Calculated properties

1. FeₓTi₁₋ₓPt₃ (x = 0.5) [Pm3̄m], random alloy: r²SCAN V/N 14.8 Å^3/atom
2. CuAu-ordered GaAlAs2 [P-4m2], (100) surface, ending in GaAs over AlAs, from the bulk band edges: HSE06 surface ionisation energy 5.59 eV
3. Y₂ZrZn₃ [P3̄m1]: r²SCAN modulus of rigidity 34.1 GPa, E 89.0 GPa, Poisson's ratio σ 0.30, calculated density 6.09 g/cm³, bulk modulus of elasticity 75.6 GPa, universal elastic anisotropy (AU) 1.7
4. bcc Cs: HSE06 (remark: from a calculation that gave no moduli) single-crystal elastic constant C11 2.2 GPa, single-crystal elastic constant C12 1.9 GPa, single-crystal elastic constant C13 1.9 GPa, single-crystal elastic constant C33 2.2 GPa, single-crystal elastic constant C44 1.4 GPa, single-crystal elastic constant C66 1.4 GPa [lab value: C11 = 2.47 GPa (bcc, single crystal, 78 K), C12 = 2.06 GPa (cubic, single crystal, 78 K), C44 = 1.48 GPa (bcc, single crystal, 78 K)]
5. Tl₂GaF₈ [C2/m]: r²SCAN resistivity–mean free path product along the worst axis 109 ×10⁻¹⁶ Ω m²
6. YPd₇Au₄ [P1̄]: r²SCAN net magnetization 0.00 Bohr magnetons per atom
7. C₈H₆BrNS₂ [P2₁]: r²SCAN+rVV10 stiffness coefficient c46 1.3 GPa
8. P2₁2₁2₁ Ag₂SiO₃(011)/Fd3̄m C(110) interface: r²SCAN+rVV10 with HSE06 band edges valence band lineup (Ag₂SiO₃ measured from C) -0.06 eV, conduction band lineup (Ag₂SiO₃ measured from C) -3.35 eV